| crystal | symmetry | theory | net magnetic moment [μB per atom] |
|---|---|---|---|
| CoNiAg2 | P-6m2 | r2SCAN+rVV10 | 0.58 |
| Ta2Nb3O12 | Pbcn | r2SCAN meta-GGA | 0.04 |